First-principles data

La3Ni7Rh2 in R-3m; DFT-r2SCAN; electrons per atom (filled shells, Rh 4d) 8.3; band centre from the Fermi level (filled shells, Rh 4d) -2.60 eV
AgInSnBr6 in P4_2nm; r²SCAN+rVV10; electrons per atom (filled shells, Ag 4d) 9.9; band centre from the valence band top (filled shells, Ag 4d) -2.44 eV; electrons per atom (filled shells, In 5s) 0.9; band centre from the valence band top (filled shells, In 5s) -6.59 eV; electrons per atom (filled shells, In 5p) 1.5; electrons per atom (filled shells, Sn 5s) 1.9